1. LiMnUS4 in Imma: DFT (r2SCAN) cell volume 617.1 Å³, number of atoms in the cell 28
2. Pt1 Rh5 in P4/mmm: DFT (r2SCAN) cell volume 83.88 Å³, number of formula units Z 1, volume per atom 13.98 Å³
3. Al3 Ir2 Ni1 Ti3 in P-62m: optPBE-vdW cell volume (9 atoms) 135.3 Å³
4. Ge3 N16 Si6 Sn3 in P1: DFT (r2SCAN) cell volume 343.7 Å³, number of formula units Z 1
5. Sr2V2Ir4Ge3 in Cmcm: DFT (PBE) cell volume 893.6 Å³, number of atoms in the cell 44
6. Dy3 Hf1 S8 Tl3 in R-3m: r2SCAN+rVV10 cell volume (hexagonal axes) 1191 Å³, number of atoms in the cell 45
7. Cl7 Mn2 Mo1 in C2: r2SCAN+rVV10 cell volume 925.6 Å³, number of atoms in the cell 40
8. Al1 As2 B1 in Cm: DFT (r2SCAN) cell volume (32 atoms) 583.4 Å³
9. Mg2 N2 Zn1 in P3m1: r2SCANh cell volume (Z = 1) 55.95 Å³
10. La1 N4 Sr5 in C2/m: PET-MAD-S 1.6 (machine-learned potential) cell volume 475.7 Å³, number of atoms in the cell 20
11. Al1 V2 in Cmcm: hybrid DFT (HSE06) cell volume (Z = 4) 164.2 Å³
12. Ni1 O6 V2 in C2/m: DFT (PBEsol) cell volume 220.5 Å³, number of formula units Z 2
13. Hf1 Ru1 Zr4 in P4/mmm: PET-MAD-S 1.6 (machine-learned potential) cell volume 127.5 Å³, number of atoms in the cell 6
14. Ag2 Se2 Si1 Te2 Zn1 in Fmm2: DFT (PBEsol) cell volume (Z = 4) 841.2 Å³
15. Ga3 La1 O6 in Pna2<sub>1</sub>: DFT (r2SCAN) cell volume (40 atoms) 545.2 Å³
16. Fe2 Ge1 P1 Y1 in I4mm: DFT (LDA) cell volume 140.4 Å³, number of formula units Z 2